First-principles data

[r2SCAN] KSrSbO3 (P213): total magnetic moment per atom = 0.00 Bohr magnetons per atom
[r2SCAN] BHf3In (Pm-3m): perceptual lightness L* = 74, redness (a*) = 4, yellowness (b*) = -8, chroma C* = 9